Compound  Symmetry  System  Functional  Result  measured
IrCuO2  R-3m, no. 166  -  DFT (r2SCAN)  D_calc 9.78 g cm⁻³; energy above the lowest-energy combination of other phases 174 meV per atom; cohesive energy of the solid 4.74 eV/atom  -
Zr2N2Se  P63/mmc  -  DFT (r2SCAN)  D_calc 6.27 g cm⁻³; energy above the lowest-energy combination of other phases -155 meV per atom; cohesive energy of the solid 6.59 eV/atom  -
UPdO4  I4/mmm, no. 139  -  r2SCAN+rVV10  D_calc 8.61 g cm⁻³; energy above the lowest-energy combination of other phases 139 meV per atom; cohesive energy of the solid 5.87 eV/atom  -
PtLi6Te2  Fm-3m, no. 225  -  DFT-PBE  D_calc 4.56 g cm⁻³; energy above the lowest-energy combination of other phases 366 meV per atom; cohesive energy of the solid 2.74 eV/atom; total density of states (TDOS) at EF 0.06 per eV per atom  -
CrLiF4  P3, no. 143  -  r2SCAN+U  D_calc 3.57 g cm⁻³; energy above the lowest-energy combination of other phases 40 meV per atom  -
Pd2SeS4  Cmcm, no. 63  -  r2SCAN+rVV10  D_calc 5.09 g cm⁻³; energy above the lowest-energy combination of other phases 66 meV per atom; cohesive energy of the solid 3.64 eV/atom  -
LaLiTe2  R-3m, no. 166  -  r2SCAN+rVV10  D_calc 5.30 g cm⁻³; energy above the lowest-energy combination of other phases 33 meV per atom; cohesive energy of the solid 4.30 eV/atom  -
TlCs3F6  I4/mmm, no. 139  -  DFT (r2SCAN)  D_calc 4.87 g cm⁻³; energy above the lowest-energy combination of other phases 66 meV per atom; cohesive energy of the solid 3.52 eV/atom  -
VNiSb2  Pmma  -  DFT (r2SCAN)  D_calc 7.73 g cm⁻³; energy above the lowest-energy combination of other phases 42 meV per atom; cohesive energy of the solid 3.83 eV/atom; total density of states (TDOS) at EF 0.33 per eV per atom  -
HfSeS2  Pm, no. 6  -  r2SCAN+D4  D_calc 6.16 g cm⁻³; energy above the lowest-energy combination of other phases 25 meV per atom  -
Fe4LaNaP4  P4/mmm, no. 123  no spin  r2SCAN+rVV10  D_calc 5.80 g cm⁻³; cohesive energy of the solid 4.56 eV/atom; total density of states (TDOS) at EF 0.45 per eV per atom  -
V6Ti5Li4S24  R-3, no. 148  -  DFT (r2SCAN)  D_calc 3.06 g cm⁻³; energy above the lowest-energy combination of other phases 45 meV per atom; cohesive energy of the solid 4.56 eV/atom; total density of states (TDOS) at EF 0.38 per eV per atom  -
BiSrRbO3  P-3m1, no. 164  -  DFT (r2SCAN)  D_calc 5.89 g cm⁻³; energy above the lowest-energy combination of other phases -21 meV per atom; cohesive energy of the solid 4.21 eV/atom  -
α-ZrNI  Pmmn, no. 59  -  r2SCAN+D4  D_calc 5.22 g cm⁻³; energy above the lowest-energy combination of other phases -131 meV per atom  density 5.31 g/cm³ (FeOCl type, X-ray density, X-ray powder diffraction)
YCI  C2/m, no. 12  -  r2SCAN+D4  D_calc 5.07 g cm⁻³; energy above the lowest-energy combination of other phases -20 meV per atom; total density of states (TDOS) at EF 0.34 per eV per atom  -
MoV2Cl7  Cc, no. 9  -  r2SCAN+U+rVV10  D_calc 3.35 g cm⁻³; energy above the lowest-energy combination of other phases 61 meV per atom  -
Na2LiSb  P4/nmm  -  r2SCAN+rVV10  D_calc 3.20 g cm⁻³; energy above the lowest-energy combination of other phases 15 meV per atom; cohesive energy of the solid 2.28 eV/atom  -
Ti3LuN4  Pm-3m, no. 221  -  DFT-PBEsol  D_calc 7.618 g cm⁻³; nearest-neighbor distance averaged over all atoms 2.169 Å; a 4.338 Å; mean Lu–neighbor distance (6 nearest neighbors) 2.169 Å; mean Ti–neighbor distance (6 nearest neighbors) 2.169 Å  -
In2PtSr  Cmcm, no. 63  -  DFT (r2SCAN)  D_calc 8.65 g cm⁻³; energy above the lowest-energy combination of other phases -33 meV per atom; cohesive energy of the solid 3.87 eV/atom; total density of states (TDOS) at EF 0.41 per eV per atom  -
BaF2  P-3m1, no. 164  -  r2SCAN+rVV10  D_calc 5.01 g cm⁻³; energy above the lowest-energy combination of other phases 229 meV per atom; cohesive energy of the solid 5.33 eV/atom  BaF2 (Fm-3m): density 4.89 g/cm³ (undoped), cohesive energy 5.31 eV per atom (heats of formation)
Fe2Mn2Ge  Cmcm, no. 63  -  DFT (r2SCAN)  D_calc 7.73 g cm⁻³; cohesive energy of the solid 3.99 eV/atom; total density of states (TDOS) at EF 0.503 per eV per atom  -
Pa8Ni6In  R-3  -  DFT (r2SCAN)  D_calc 13.10 g cm⁻³; cohesive energy of the solid 5.68 eV/atom; total density of states (TDOS) at EF 1.193 per eV per atom  -
marcasite-type RuP2  Pnnm  -  DFT (r2SCAN)  D_calc 6.19 g cm⁻³; energy above the lowest-energy combination of other phases -76 meV per atom; cohesive energy of the solid 5.05 eV/atom  density 6.256 g/cm³ (loellingite, 298 K)
Au3La3Sb4  I-43d, no. 220  -  r2SCAN+rVV10  D_calc 9.47 g cm⁻³; energy above the lowest-energy combination of other phases -71 meV per atom; cohesive energy of the solid 4.62 eV/atom  -